DFT results

1. PbFCl-type CeOBr: r2SCAN+rVV10 hole mass (in the ab plane) 11 m_e
2. NiSb2F8·6H2O [P21/c]: r2SCAN+U+rVV10 hole mass (along b) 15 m_e, hole mass (at 12° from [10−1]) 38 m_e
3. CaMg6NiO8 [P4/mmm]: r2SCAN+U hole mass (in the ab plane) 1.2 m_e
4. C5H5BF4KNO [Pbcm]: r2SCAN+rVV10 hole mass (along c) 1.6 m_e, hole mass (along b) 6.6 m_e
5. SrPbCdO4 [P2/m]: r2SCAN hole mass (at 2° from [101]) 1.9 m_e, hole mass (at 28° from [10−1]) 7.5 m_e, hole mass (along b) 8.5 m_e
6. Ba2Sr(BO3)2 [C2/m]: r2SCAN hole mass (along b) 1.5 m_e, hole mass (along a) 2.6 m_e
7. orthorhombic Sm2TiO5: r2SCAN hole mass (along b) 1.6 m_e, hole mass (along c) 1.7 m_e
8. BaCm(CO3)2F [R-3m]: r2SCAN hole mass (in the ab plane) 1.7 m_e
9. lead ferrocyanide [P-3]: r2SCAN+rVV10 hole mass (in the ab plane) 7.3 m_e, hole mass (along c) 3.5 m_e
10. Cs2PtBr4 [P4/mmm]: r2SCAN+rVV10 hole mass (in the ab plane) 14 m_e, hole mass (along c) 6.0 m_e
11. C6H3N5 [P21/c]: r2SCAN+rVV10 hole mass (along b) 7.0 m_e, hole mass (at 9° from [101]) 7.0 m_e, hole mass (at 4° from [10−1]) 17 m_e
12. Ba4Sb2SiS11 [Cmc21]: r2SCAN+rVV10 hole mass (along a) 1.2 m_e, hole mass (along c) 1.7 m_e, hole mass (along b) 6.1 m_e
13. PbCrSeO6 [C2]: r2SCAN hole mass (at 20° from the normal to the ab plane) 2.6 m_e, hole mass (along b) 6.0 m_e, hole mass (at 20° from a) 12 m_e
14. CaCrAs2O7 [P21/c]: r2SCAN+U hole mass (along b) 9.0 m_e, hole mass (at 7° from the normal to the bc plane) 20 m_e
15. Na3Np3ZrS8 [R-3m]: r2SCAN hole mass (in the ab plane) 0.75 m_e
16. Er2PoS2 [Immm]: r2SCAN+rVV10 hole mass (along a) 0.14 m_e, hole mass (along c) 0.88 m_e, hole mass (along b) 1.7 m_e
17. Eu5Ru2O12 [C2/m]: r2SCAN hole mass (along c) 1.6 m_e, hole mass (along b) 11 m_e
18. CuScSb2S5 [Cmc21]: r2SCAN+rVV10 hole mass (along a) 0.49 m_e, hole mass (along c) 1.4 m_e, hole mass (along b) 17 m_e
19. Y2S2BrCl [Pmm2]: r2SCAN+rVV10 hole mass (along b) 0.25 m_e, hole mass (along a) 1.1 m_e
20. TlBa2YO5 [Cmc21]: r2SCAN hole mass (along c) 3.5 m_e, hole mass (along a) 5.0 m_e, hole mass (along b) 14 m_e
21. Zn4MnS5 [P3m1]: r2SCAN hole mass (in the ab plane) 1.0 m_e
22. Rb3Sc2PuS6 [C2/m]: r2SCAN+rVV10 hole mass (along a) 27 m_e, hole mass (along b) 31 m_e
23. CaBi2F12 [P-1]: r2SCAN+rVV10 hole mass (at 12° from the normal to the bc plane) 21 m_e, hole mass (at 18° from [01−1]) 39 m_e
24. hexagonal lithium antimonide: r2SCAN hole mass (in the ab plane) 0.59 m_e, hole mass (along c) 1.8 m_e